Computed values

Compound; Space group; Case; Method; Remark; Result
V0.25Ti0.75O2; Pnma; random alloy; r²SCAN+U; -; "mixing energy 2.8 meV/atom; interaction parameter 0.045 eV per shared site; net spin moment 0.08 μB/atom; density 3.96 g/cm³; volume above Vegard's law 0.4 %"
Ba2InBi2F; P212121; -; r²SCAN+rVV10; -; bulk modulus 35 GPa
BiSnCu; No. 215; -; PBEsol; -; "elastic constant C11 107.4 GPa; elastic constant C12 52.28 GPa; elastic constant C44 -0.84 GPa"
cubic Na3SbSe4; I-43m; -; r²SCAN+rVV10; -; "mean Bader basin volume (Na) 10.4 Å³; mean Bader basin volume (Sb) 20.6 Å³; mean Bader basin volume (Se) 38.3 Å³"
SrP2; No. 14; holes; r²SCAN with spin–orbit coupling; The undoped crystal's own electrons and holes change the coefficient by 10 μV/K or more up to 10¹⁸ per cm³ at 900 K, and the second set's often at heavier doping and lower temperature too. Those values hang on the gap, and on giving electrons and holes the same relaxation time. r2SCAN usually makes a gap too narrow. HSE06 gives these bands a gap of 1.44 eV; "highest power factor over relaxation time (300 K) 6.5 ×10¹⁰ W/(m K² s); highest power factor over relaxation time (600 K) 15 ×10¹⁰ W/(m K² s); highest power factor over relaxation time (900 K) 25 ×10¹⁰ W/(m K² s)"
Fe4MoTi(211) surface; No. 216; -; r2SCAN; -; surface energy 2.67 J/m2
WZrSrO6; No. 163; -; r²SCAN shifted to the HSE06 gap; -; "refractive index at 589 nm (across c) 2.08; refractive index at 589 nm (along c) 1.96"
Fe2B (001) (I4/mcm)/NbAs (001) (I4_1md) interface; -; -; r²SCAN+rVV10; -; shortest distance across 2.22 Å
CoTbP; No. 194; without spin polarization; r2SCAN; -; volume 16.8 Å³/atom
SnCuLa2; No. 11; -; r2SCAN; -; "electrons per atom (filled shells, La 5d) 2.1; band centre from the Fermi level (filled shells, La 5d) -1.59 eV; electrons per atom (filled shells, La 4f) 0.1; band centre from the Fermi level (filled shells, La 4f) -1.26 eV; electrons per atom (filled shells, Cu 3d) 9.7; band centre from the Fermi level (filled shells, Cu 3d) -3.00 eV"
PuCe2Cs2Se6; No. 12; -; r²SCAN+rVV10; -; "field gradient Vzz (Cs) -10.2 ×10²¹ V/m²; field gradient's asymmetry (Cs) 0.03; quadrupole coupling size (Cs) 0.846 MHz; highest NQR line (Cs) 0.181 MHz"
HP2-SiS2; P21/c; Si on S's site, site 4e at 0.41 0.14 0.58; r²SCAN with HSE06 band edges; -; "transition level above valence band (+2/+1) 0.91 eV; transition level below conduction band (+2/+1) 2.95 eV; transition level above valence band (+1/0) 1.29 eV; transition level below conduction band (+1/0) 2.57 eV; transition level above valence band (0/-1) 2.73 eV; transition level below conduction band (0/-1) 1.13 eV"